| Crystal | Space group | Case | Functional | Remark | Result |
|---|---|---|---|---|---|
| BiCuTe2 | P2/m | - | r2SCAN+rVV10 | - | volume 29.4 Å³/atom |
| TbSF | P4/nmm | Mg incorporated on the Tb sublattice (MgTb) | r2SCAN with HSE06 band edges | further charges may be stable | zero phonon line (electron capture at charge 0) 1.73 eV; relaxation energy (electron capture at charge 0) 0.78 eV; mean phonon energy (electron capture at charge 0) 25 meV; lower bound on the Huang Rhys factor (electron capture at charge 0) 31.5; classical barrier to nonradiative capture (electron capture at charge 0) 0.29 eV; emission peak if radiative (electron capture at charge 0) 0.95 eV |
| Na3CaIn3Cl8 | R-3m | - | r2SCAN+rVV10 | - | energy above hull 51 meV/atom; cohesive energy 3.38 eV/atom; density 2.96 g/cm³ |
| C11H13ClF3N3O4S3 | Cc | - | r2SCAN+rVV10 | - | mean Bader basin volume (C) 8.6 Å³; mean Bader basin volume (H) 5.4 Å³; mean Bader basin volume (O) 17.9 Å³; mean Bader basin volume (N) 13.6 Å³; mean Bader basin volume (S) 11.7 Å³; mean Bader basin volume (Cl) 29.1 Å³ |